* Zr2C (space group R-3m, #166): AM05 volume 17 Å³/atom
* GeAs2O4 (space group P2_1/c, #14), selenium-for-arsenic substitution, Wyckoff site 4e at 0.38, 0.14, -0.0, growth conditions giving the lowest defect formation energy: r2SCAN with HSE06 band edges formation energy with Fermi level at valence band top (charge +1) 1.27 eV, formation energy with Fermi level at valence band top (charge 0) 3.25 eV, formation energy with Fermi level at valence band top (charge -1) 4.51 eV, formation energy with Fermi level at valence band top (charge -2) 6.72 eV, formation energy with Fermi level at valence band top (charge -3) 8.27 eV